DFT results

Y2CoRhGa [Imm2] / DFT-r2SCAN / magnetic moment on the yttrium atom: -0.07 μ_B / magnetic moment on the cobalt atom: 1.28 μ_B / magnetic moment on the rhodium atom: 0.14 μ_B
Sc2Ni2Rh4C [I4/mmm] / DFT-r2SCAN / magnetic moment on the scandium atom: -0.05 μ_B / magnetic moment on the nickel atom: 0.41 μ_B / magnetic moment on the rhodium atom: 0.17 μ_B
RbAmTe4 [P4/nbm] / r2SCAN+rVV10 / magnetic moment on the americium atom: 6.36 μ_B / magnetic moment on the tellurium atom: -0.06 μ_B
Ni15PtAl4 [P4/mmm] / DFT-r2SCAN / magnetic moment on the platinum atom: 0.37 μ_B
Cs2MnTiTe4 [Fddd] / r2SCAN+rVV10 / magnetic moment on the manganese atom: 4.24 μ_B / magnetic moment on the titanium atom: 0.28 μ_B
La6AuSn2 [P-62m] / DFT-r2SCAN / magnetic moment on the gold atom: -0.05 μ_B / magnetic moment on the tin atom: -0.07 μ_B
HfVO4 [C2/m] / r2SCAN+U / magnetic moment on the vanadium atom: 0.74 μ_B
SrCaBi [P4/nmm] / r2SCAN+rVV10 / magnetic moment on the strontium atom: 0.12 μ_B / magnetic moment on the calcium atom: 0.23 μ_B
BiMn6O8(PO4) [F-43m] / r2SCAN+U / magnetic moment on the manganese atom: 3.73 μ_B
Y2Fe14B [P4_2/mnm] / DFT-r2SCAN / magnetic moment on the boron atom: -0.24 μ_B
Tl3AgMn2Se6 [C2/m] / DFT-r2SCAN / magnetic moment on the silver atom: -0.10 μ_B / magnetic moment on the manganese atom: 3.80 μ_B
CuPtO4 [P21/c] / r2SCAN+U / magnetic moment on the copper atom: 0.94 μ_B / magnetic moment on the platinum atom: 0.32 μ_B
KSrTiF6 [Imma] / r2SCAN+U / magnetic moment on the titanium atom: 0.71 μ_B
CaNbRu [P4/nmm] / DFT-r2SCAN / magnetic moment on the calcium atom: 0.05 μ_B / magnetic moment on the niobium atom: 0.07 μ_B / magnetic moment on the ruthenium atom: 0.08 μ_B
BaCa2YPt [P4/mmm] / DFT-r2SCAN / magnetic moment on the barium atom: 0.09 μ_B / magnetic moment on the yttrium atom: -0.03 μ_B / magnetic moment on the platinum atom: 0.04 μ_B
V3Mn2Ni [P4/mmm] / DFT-r2SCAN / magnetic moment on the manganese atom: -2.49 μ_B / magnetic moment on the nickel atom: 0.49 μ_B